Calculated properties

When Al6 La1 Pd1 (P4/mmm) is calculated with r²SCAN, the λ_dip (reflectance) is 500 nm and the minimum reflectance of the dip is 56 %.
When amorphous Te0.31Si0.25Ge0.22Sb0.22 is calculated with r2SCAN+rVV10 (remark: a learned potential made the glass), the gravimetric density is 4.966 g/cc, the Young's modulus is 35.951 GPa, the average CN is 3.193, the average bond length is 2.607 Å and the formation energy relative to the pure elements is 0.110 eV per atom.
When N at the S position in Ba2 Ge1 S10 Sb4 (P42/mbc) (16i site at (0.02, 0.15, 0.35)) is calculated with r2SCAN+rVV10 with HSE06 band edges (remark: further charges may be stable), the E(+/−) - E_VBM is 0.36 eV and the E_CBM - E(+/−) is 1.50 eV.
When MgAgSb (magnesium silver antimonide) (F-43m) is calculated with r²SCAN, the bulk modulus B0 is 66 GPa.
We ran r2SCAN+rVV10 on C4 F12 P2 (P-1) and found that its shear modulus of elasticity is 6 GPa and its Young's modulus is 15 GPa.
When Y7Zn3 (Amm2) is calculated with r²SCAN, the elastic modulus c55 is 13.7 GPa and the elastic modulus c66 is 31.5 GPa.
We ran r²SCAN on Au5 Sn1 Y6 (Cmmm) and found that its width of the energy range where the principal components of Re ε differ in sign is 0.00 eV and its mean imaginary part of the interband dielectric function from 800 to 2500 nm is 32.
We ran r²SCAN on Ba3Cu2Ga (C2/m) and found that its cell volume per atom is 37.9 Å^3/atom.
When the (010) facet of Ag1 Ba1 F6 (C2/m) (slab thickness = 11.5 Å) is calculated with r²SCAN, the mean nearest-neighbour distance is 2.071 Å, the vertical distance between the film's topmost and bottommost nuclei is 10.35 Å and the minimum interatomic distance is 1.912 Å.
We ran r²SCAN on Ba3 O9 Tc2 Y1 (P63/mmc) and found that its electric field gradient Vzz at Y is 0.36 ×10²¹ V/m², its ηQ(Y) is 0.00, its electric field gradient Vzz at Tc is -2.58 ×10²¹ V/m², its ηQ(Tc) is 0.00, its magnitude of e²qQ/h at the Tc site is 8.05 MHz and its highest-frequency Tc NQR line is 1.34 MHz.
We ran r2SCAN+rVV10 on Bi2 K3 Np1 Te6 (C2/m) and found that its electron band mass is 0.68 mₑ.
We ran r²SCAN on KNa2OsO5 (Immm) and found that its net magnetic moment μ is 0.00 μ_B/atom.
We ran rMGGAC on Ca1 Mg6 Pd1 (P4/mmm) and found that its density of states within about 0.2 eV of the Fermi energy is 0.525 states/eV per atom.
When Co4 Ni1 Pt1 (P6/mmm) is calculated with PBEsol (remark: doubtful), the MAE (positive for easy axis) is -0.352 meV/atom and the MAE density (easy axis if positive) is -4.966 MJ/m³.
When Cu3 La2 Ru1 (Cm) is calculated with r²SCAN, the elastic modulus c46 is -2.2 GPa.
We ran HSE06 on Pd2Cd5Ag (Cmmm) and found that its density of states within about 0.2 eV of the Fermi energy is 0.279 states/eV per atom.